| formula | space group | system | method | Λ_median of heat-carrying phonons [nm] | median group velocity of heat-carrying phonons [km/s] | median relaxation time τ of the heat carriers [ps] |
|---|---|---|---|---|---|---|
| Tb6OsI10 | P-1 | calculated at 300 K | r2SCAN+rVV10 | 29 | 1.3 | 21 |
| Cd2OS | I-42d | calculated at 300 K | r2SCAN meta-GGA | 39 | 1.7 | 22 |
| ScCrTeO6 | P-31c | calculated at 300 K | r2SCAN+U | 61 | 3.7 | 13 |
| PrPS4 | I4_1/acd | calculated at 600 K | r2SCAN meta-GGA | 36 | 2.3 | 15 |
| bcc Fe | - | calculated at 600 K | r2SCAN meta-GGA | 23 | 3.0 | 5.5 |
| monoclinic ZrO2 | - | calculated at 300 K | r2SCAN meta-GGA | 25 | 3.6 | 6.5 |
| Ga-1212 (Sr2YCu2GaO7) | - | calculated at 600 K | r2SCAN meta-GGA | 3.8 | 2.5 | 1.8 |
| Ba3In2P4 | Pnnm | calculated at 600 K | r2SCAN+rVV10 | 22 | 2.0 | 10 |
| ZnFeCrO4 | Imma | calculated at 300 K | r2SCAN+U | 200 | 3.7 | 42 |
| YH2Br | P-3m1 | at 300 K | r2SCAN+rVV10 | 29 | 2.4 | 11 |
| Ga2Te5 | Cmc2_1 | calculated at 300 K | r2SCAN+rVV10 | 25 | 1.3 | 19 |
| YPS4 | P-1 | calculated at 300 K | r2SCAN+rVV10 | 30 | 2.1 | 13 |
| ordered Mg0.2Zn0.8S | P3m1 | calculated at 300 K | r2SCAN meta-GGA | 250 | 2.6 | 83 |
| D019 Mn3Ge | - | calculated at 600 K | r2SCAN meta-GGA | 4.1 | 2.2 | 2.0 |
| ordered W0.875Mo0.125Se2 | P-6m2 | calculated at 300 K | r2SCAN+rVV10 | 180 | 2.7 | 57 |
| La2MoO6 | I4_1/acd | calculated at 300 K | r2SCAN meta-GGA | 11 | 2.6 | 5.1 |
| RbNdSe2 | R-3m | calculated at 300 K | r2SCAN+rVV10 | 17 | 1.7 | 9.8 |
| Mg3MoN4 | C2/m | calculated at 600 K | r2SCAN meta-GGA | 40 | 4.2 | 8.6 |
| KNaTiO3 | C2/c | calculated at 300 K | r2SCAN meta-GGA | 13 | 3.1 | 4.5 |
| Ca4As2S | I-42d | calculated at 600 K | r2SCAN meta-GGA | 3.6 | 2.4 | 1.4 |
| orthorhombic SmCrO3 | - | calculated at 300 K | r2SCAN+U | 99 | 3.3 | 27 |
| RbCaAs | P4/nmm | calculated at 600 K | r2SCAN+rVV10 | 2.1 | 1.8 | 1.4 |
| Y2TiVO6 | P2_1/c | calculated at 300 K | r2SCAN+U | 56 | 3.7 | 10 |
| CdZn2Se3 | Cc | calculated at 300 K | r2SCAN+rVV10 | 160 | 2.2 | 65 |
| TaO2I | Cmcm | calculated at 300 K | r2SCAN+rVV10 | 39 | 3.0 | 9.7 |
| Li2SiO3 | Cmc21 | at 600 K | r2SCAN meta-GGA | 15 | 4.2 | 3.3 |
| CrAsS3 | Pnma | calculated at 600 K | r2SCAN+rVV10 | 9.8 | 2.3 | 4.1 |
| hexagonal LiCdBO3 | - | calculated at 600 K | r2SCAN meta-GGA | 13 | 2.9 | 4.7 |
| PrTeCl | P4/nmm | calculated at 600 K | r2SCAN+rVV10 | 6.5 | 2.2 | 3.3 |
| AgAsTeO6 | P-31c | calculated at 600 K | r2SCAN meta-GGA | 3.5 | 2.4 | 1.2 |
| Na2Pr4O2Cl9 | P2_1/m | calculated at 300 K | r2SCAN meta-GGA | 6.0 | 1.9 | 3.2 |
| AgCrSnSe2S2 | Imm2 | calculated at 600 K | r2SCAN meta-GGA | 26 | 2.0 | 11 |